compound	symmetry	method	remark	result
YInSc2Al2N6	Cm, #8	r²SCAN+SOC	-	unit cell volume 267.3 Å³; number of atoms in the cell 24
astatine	Cmce, #64	PET-MAD-S 1.6+D3(BJ) (machine-learned potential)	doubtful: it relaxed to a cell whose proportions differ from the given one's by over 8%	volume of the unit cell 366.0 Å³; number of atoms in the cell 8
Sc4CN3	Pm-3m, #221	DFT-PBEsol	-	unit cell volume (8 atoms) 91.92 Å³
Hg3PbBi4	Im-3m	DFT-PBE	-	unit cell volume (16 atoms) 468.0 Å³
Li2CrCl6	P312, #149	r²SCAN+rVV10	-	cell volume 175.9 Å³; number of atoms in the cell 9
Mg5S2Te3	I-4m2, #119	DFT-PBEsol	-	unit cell volume 568.5 Å³; number of formula units Z 2; volume per atom 28.42 Å³
RbHgAuSe2	Pccm, #49	r²SCAN+rVV10	-	cell volume V (10 atoms) 325.5 Å³; volume per atom 32.55 Å³
BiIn2SbTe6	Pm, #6	rVV10	-	unit cell volume (10 atoms) 339.0 Å³
ScVC2	P-6m2, #187	DFT (LDA)	-	unit cell volume 40.64 Å³; number of formula units Z 1
Al7RhNi6Ag2	I-42m, #121	DFT-PBEsol	-	unit cell volume 413.8 Å³; number of formula units Z 2; volume per atom 12.93 Å³
LiSr2Mn3O6	Fmmm	PBE+U	-	conventional cell volume 1291 Å³; number of atoms in the cell 96
AlIn5N6	P31m	DFT-PBE	-	unit-cell volume 180.5 Å³; number of atoms in the cell 12; volume per atom 15.04 Å³
SrLuF5	C2/c, #15	DFT-PBE	-	cell volume (Z = 4) 386.4 Å³
fcc Ca	Fm-3m	SCAN	-	cell volume 170.8 Å³; number of atoms in the cell 4
AlHfPd2	P4/mmm, #123	DFT (r2SCAN)	-	volume of the unit cell 63.65 Å³; number of formula units Z 1
HfTa2C2	Immm, #71	DFT (r2SCAN)	-	unit cell volume 136.8 Å³; number of atoms in the cell 10
vanadium aluminium carbide MAX phase	-	rVV10	-	conventional cell volume (8 atoms) 96.95 Å³; volume per atom 12.12 Å³
Cs3TaSe2Po2	Fmm2, #42	DFT (r2SCAN)	-	unit cell volume (Z = 4) 1514 Å³; volume per atom 47.32 Å³
ZnTiCl6	R-3, #148	DFT-PBEsol	-	unit cell volume (hexagonal axes) 508.5 Å³; number of formula units Z 3
Y4CSeS	Imma	DFT (r2SCAN)	-	conventional cell volume (Z = 4) 667.1 Å³; volume per atom 23.82 Å³
LaSbTe4	P4mm	r²SCAN+D4	-	conventional cell volume (Z = 1) 191.6 Å³
InTaC2	P6_3mc, #186	PET-OMAD-S (machine-learned potential)	-	unit cell volume 120.6 Å³; number of atoms in the cell 8
MgZn5Se4Te2	P31m, #157	hybrid DFT (HSE06)	-	volume of the conventional unit cell (12 atoms) 306.8 Å³
AgSbO2	P4mm, #99	SevenNet-l3i5+D3(BJ) (machine-learned potential)	-	volume of the conventional unit cell (Z = 1) 56.56 Å³
YAlO3	R-3c	PET-MAD-S 1.6 (machine-learned potential)	-	conventional cell volume (hexagonal axes) 303.6 Å³; number of formula units Z 6
LaMgAu2Ga2	P-3m1, #164	DFT (r2SCAN)	-	unit cell volume 124.6 Å³; number of formula units Z 1; volume per atom 20.76 Å³
NiAs-type NiPb	-	DFT (r2SCAN)	-	unit-cell volume (4 atoms) 74.64 Å³
C15 GdAl2	-	BLYP	-	unit cell volume 515.0 Å³; number of formula units Z 8; volume per atom 21.46 Å³
ZrWN2	R-3m, #166	PBE+rVV10L	-	conventional cell volume (hexagonal axes) 131.9 Å³; number of formula units Z 3; volume per atom 10.99 Å³
MoCoGa	F-43m, #216	r²SCAN+rVV10	-	volume of the conventional unit cell 172.5 Å³; number of formula units Z 4
Rb2AgVS4	Fddd, #70	AM05	-	unit-cell volume 1841 Å³; number of atoms in the cell 64
SrTlB2O6	R-3, #148	DFT (r2SCAN)	-	unit cell volume (hexagonal axes, Z = 3) 391.1 Å³